Computed values

Compound & Symmetry & Theory & Result \\
\hline
tetragonal V4NiGa3 & P-4m2 & r2SCAN meta-GGA & cell volume V (Z = 1) 108.4 Å³; volume per atom 13.55 Å³ \\
tetragonal FePt2Ag & P4/mmm & r2SCAN meta-GGA & unit cell volume (Z = 1) 60.24 Å³ \\